Simulation summary

We ran r²SCAN+rVV10 on β-Nb3Br8 and found that its E_form is -1.12 eV/atom.

When hexagonal Ag3Sc3Ge2Si (space group P-62m, hexagonal) is calculated with DFT-r2SCAN, the ε_2^inter(3 eV) is 17 and the ε_2^inter(5 eV) is 8.8.